Task: estimate the r2SCAN+rVV10 result for As₂Au₃CsK₂ (R3̄m, #166).
Answer: shear modulus 13.7 GPa and Young's modulus 35.3 GPa

Task: estimate the r2SCAN result for Al₂AuPd₄Y (I4/mmm, #139).
Answer: shear modulus 57.1 GPa and Young's modulus 151 GPa

Q: What does r2SCAN+rVV10 give for Al₃BNa₄S₈ (C2, #5)?
A: The shear modulus is 20.4 GPa and the Young's modulus is 53.5 GPa.

Q: What does r2SCAN+rVV10 give for RuTe₂ (Pa3̄, #205)?
A: The shear modulus is 88 GPa and the Young's modulus is 213 GPa.

Q: What does r2SCAN give for AcMn₂NaO₆ (Fm3̄m, #225)?
A: The shear modulus is 118.7 GPa and the Young's modulus is 297 GPa.

Task: estimate the r2SCAN result for Be₂CsGdPt₆ (P6/mmm, #191).
Answer: shear modulus 27 GPa and Young's modulus 68 GPa

Task: estimate the r2SCAN result for N₃ReW₂ (P4/mmm, #123).
Answer: shear modulus 230 GPa and Young's modulus 575 GPa

Task: estimate the r2SCAN result for B3 OZn.
Answer: shear modulus 41 GPa and Young's modulus 113 GPa
When OZn (P63mc) is measured, the shear modulus is 45.5 GPa (298 K, isotropic average from single-crystal elastic constants) and the Young's modulus is 125 GPa (polycrystal, 298 K).

Q: What does PBE give for Ce2ScB5 (Pmma)?
A: The shear modulus is 113 GPa and the Young's modulus is 259 GPa.

Q: What does r2SCAN give for O₂Si (I4̄2d, #122)?
A: The shear modulus is 32 GPa and the Young's modulus is 68 GPa.
When O2Si (amorphous, vitreous) is measured, the shear modulus is 31 GPa (298 K) and the Young's modulus is 73 GPa (298 K).

Task: estimate the r2SCAN result for Ga₂Te₅ (I4/m, #87).
Answer: shear modulus 18 GPa and Young's modulus 40 GPa

Q: What does r2SCAN+rVV10 give for Cu3BrCl2 (Cmc21)?
A: The shear modulus is 10 GPa and the Young's modulus is 27 GPa.

Q: What does r2SCAN give for Cr₂Si₂U (I4/mmm, #139)?
A: The shear modulus is 62 GPa.

Task: estimate the r2SCAN+rVV10 result for TlAsO2 (Cc).
Answer: shear modulus 11 GPa and Young's modulus 28 GPa

Task: estimate the r2SCAN result for AlCSc (P4/nmm, #129).
Answer: shear modulus 90 GPa and Young's modulus 218 GPa

Task: estimate the r2SCAN+rVV10 result for O₂PbRbTl (P2₁/c, #14).
Answer: shear modulus 16 GPa and Young's modulus 42 GPa

Task: estimate the r2SCAN result for CoNiAl6 (Pmc21).
Answer: shear modulus 66 GPa and Young's modulus 168 GPa

Q: What does r2SCAN+rVV10 give for AuPb₂Rb₃Sn₂ (Pmmn, #59)?
A: The shear modulus is 8 GPa and the Young's modulus is 20.7 GPa.

Q: What does r2SCAN give for Al₂NbTi₃ (I4/mmm, #139)?
A: The shear modulus is 58 GPa and the Young's modulus is 152 GPa.

Q: What does PBE give for As₂BTa₃ (P6₃/mmc, #194)?
A: The shear modulus is 129.1 GPa and the Young's modulus is 316 GPa.

Task: estimate the r2SCAN result for Pt₄Ru₄Sb (Cmmm, #65).
Answer: shear modulus 111.6 GPa and Young's modulus 289 GPa

Q: What does PBE give for BBeNi₃Tm (P6/mmm, #191)?
A: The shear modulus is 82 GPa and the Young's modulus is 209 GPa.

Q: What does PBE give for AlNi₆Si₂ (P6̄2m, #189)?
A: The shear modulus is 78 GPa and the Young's modulus is 206 GPa.

Task: estimate the r2SCAN result for Ba₃MgO₈Si₂ (P3̄m1, #164).
Answer: shear modulus 55 GPa and Young's modulus 141 GPa

Q: What does r2SCAN give for GaPtZn (P4₂/mmc, #131)?
A: The shear modulus is 14 GPa and the Young's modulus is 40 GPa.

Q: What does r2SCAN give for Cu₅Lu (F4̄3m, #216)?
A: The shear modulus is 43 GPa and the Young's modulus is 116 GPa.

Task: estimate the r2SCAN+rVV10 result for Na₂NiO₂ (Immm, #71).
Answer: shear modulus 30 GPa and Young's modulus 80 GPa

Q: What does r2SCAN give for Al₂Au₄HfSc₂ (Amm2, #38) (spin-paired calculation)?
A: The shear modulus is 61 GPa and the Young's modulus is 158 GPa.

Q: What does r2SCAN give for Al₅B₂₀Sc₂Y₃ (Cmmm, #65)?
A: The shear modulus is 157 GPa and the Young's modulus is 368 GPa.

Q: What does r2SCAN give for O₄SbSm (P2/c, #13)?
A: The shear modulus is 76.1 GPa and the Young's modulus is 194 GPa.

Q: What does r2SCAN give for Ta3WMoC4 (R3m)?
A: The shear modulus is 177.1 GPa and the Young's modulus is 450 GPa.

Q: What does r2SCAN give for AlAuTi (P6₃/mmc, #194)?
A: The shear modulus is 63 GPa and the Young's modulus is 163 GPa.